Computed values

Sc2ZnAl3 (P63/mmc) by vdW-DF3-opt2 -> conventional cell volume 209.1 Å³, number of atoms in the cell 12
AlCoRhMn (F-43m) by r²SCAN -> volume of the unit cell (16 atoms) 201.7 Å³, volume per atom 12.61 Å³
CaSc2Au3 (P4/mmm) by WC -> conventional cell volume (Z = 1) 121.3 Å³
CsMn4AsSe3 (Amm2) by HSE06 -> unit cell volume (Z = 2) 576.9 Å³
BiSnAu2 (R-3m) by PBEsol -> cell volume V (hexagonal axes, Z = 3) 283.2 Å³, volume per atom 23.60 Å³
CdI2-type GeI2 by r²SCAN -> cell volume V (Z = 1) 113.0 Å³
Na15LiSi7O24 (P1) by HSE06 -> conventional cell volume (47 atoms) 633.1 Å³
AlIn2N3 (P-3m1) by r²SCAN -> unit cell volume (6 atoms) 67.10 Å³
Nb5Ru6Pt (Immm) by SevenNet-0 (machine-learned potential) -> volume of the unit cell 382.3 Å³, number of formula units Z 2
K2NiF4-type CoK2F4 by r²SCAN -> conventional cell volume (Z = 2) 214.2 Å³
ThMg2S4 (Pnma) by r²SCAN -> volume of the conventional unit cell 576.2 Å³, number of formula units Z 4
HfBaAs2O8 (C2/m) by PBEsol -> cell volume V (24 atoms) 378.9 Å³
anti-K2NiF4-type Ca4P2O by r²SCAN -> unit cell volume 304.6 Å³, number of atoms in the cell 14, volume per atom 21.76 Å³
AlYGe (Cmcm) by LDA -> volume of the conventional unit cell (Z = 4) 230.4 Å³, volume per atom 19.20 Å³
Au5W (Cmmm) by r²SCAN -> volume of the unit cell 206.6 Å³, number of formula units Z 2
RuTa2KTe3 (Pm) by vdW-DF3-opt2 -> cell volume 371.7 Å³, number of atoms in the cell 14
Cu2GaBSe4 (I-4) by r²SCAN -> conventional cell volume (Z = 2) 309.0 Å³
Al3S2 (R-3m) by MACE-MPA-0 (machine-learned potential) -> unit cell volume (hexagonal axes, Z = 3) 253.8 Å³, volume per atom 16.92 Å³
Cd4NaP3 (R-3m) by PET-OMat-S (machine-learned potential) -> conventional cell volume (hexagonal axes) 565.1 Å³, number of atoms in the cell 24
NaCs3Te2 (Ibam) by r²SCAN+rVV10 -> cell volume V 1133 Å³, number of formula units Z 4
ordered ZnS0.5Se0.5 (P3m1) by r²SCAN -> volume of the conventional unit cell 84.03 Å³, number of atoms in the cell 4
Sr2BiRuO6 (C2/m) by r²SCAN -> volume of the unit cell 286.0 Å³, number of atoms in the cell 20, volume per atom 14.30 Å³
Mo6W (I4/mmm) by PET-MAD-S 1.6 (machine-learned potential) -> volume of the conventional unit cell (14 atoms) 221.8 Å³, volume per atom 15.84 Å³
Pb2TlSbTe4 (R3m) by rev-vdW-DF2 -> cell volume (hexagonal axes, 24 atoms) 827.3 Å³
WTaSi2 (Amm2) by HSE06 -> unit-cell volume 117.0 Å³, number of formula units Z 2, volume per atom 14.63 Å³
BiBa6B3S12 (P21/c) by AM05 -> unit cell volume 2219 Å³, number of atoms in the cell 88, volume per atom 25.22 Å³
distorted inverse spinel VCuLiO4 by r²SCAN -> volume of the conventional unit cell (Z = 4) 283.6 Å³
SnAl2ZnN4 (I-4) by r²SCAN -> unit cell volume (16 atoms) 189.0 Å³
ordered Cs0.5Rb0.5H (Fm-3m) by r²SCAN+rVV10 -> cell volume 392.8 Å³, number of atoms in the cell 16
MgSi2O4 (Imma) by MACE-MPA-0 (machine-learned potential) -> unit cell volume 306.0 Å³, number of formula units Z 4, volume per atom 10.93 Å³
Mo8Ga15BO48 (Fmm2) by r²SCANh -> cell volume V (288 atoms) 2935 Å³
β-CrHgO4 by r²SCAN -> unit-cell volume (Z = 4) 360.2 Å³